{"formula": "intermetallic YPdGa₂", "sg": "Cmcm", "xc": "WC", "DOS near EF (about ±0.4 eV) [states/eV per atom]": 0.428}